{"formula": "NaZnSb", "sg": "P63mc", "xc": "r2SCAN meta-GGA", "net moment [μB per formula unit]": 0.00}
{"formula": "Nb5W4", "sg": "P-3m1", "xc": "r2SCAN meta-GGA", "total spin moment [μB per formula unit]": 0.00}
{"formula": "SnS", "sg": "Ama2", "xc": "rev-vdW-DF2", "net magnetic moment per formula unit [μB]": 0.00}
{"formula": "GeSi2O6", "sg": "C2/c", "xc": "DFT (PBEsol)", "net moment [μB/formula unit]": 0.00}
{"formula": "Ni15Zn12Al2As2", "sg": "C2/m", "xc": "r2SCAN meta-GGA", "magnetic moment per formula unit [μB]": 0.00}
{"formula": "Tl2Hg3Se3S", "sg": "P-1", "xc": "r2SCAN+rVV10", "total magnetic moment [μB per formula unit]": 0.00}
{"formula": "Ni3RhZn", "sg": "P2_1/m", "xc": "r2SCAN meta-GGA", "magnetic moment per formula unit [μB]": 2.35}
{"formula": "Ca2P2Se6", "sg": "P2_1/c", "xc": "r2SCAN+rVV10", "magnetic moment [μB per formula unit]": 0.00}